We ran DFT-HSE06 on Chevrel-phase SrMo6S8 and found that its largest eigenvalue of the hole effective mass tensor is 1.2 mₑ, its density-of-states mass m_d* for holes is 2.1 mₑ and its effective density of states in the valence band at 300 K is 7.5e+19 per cm³. When CuIrTeO6 in P-31c is calculated with DFT-HSE06, the largest eigenvalue of the hole effective mass tensor is 3.0 mₑ, the density-of-states mass m_d* for holes is 2.7 mₑ and the effective density of states in the valence band at 300 K is 1.1e+20 per cm³.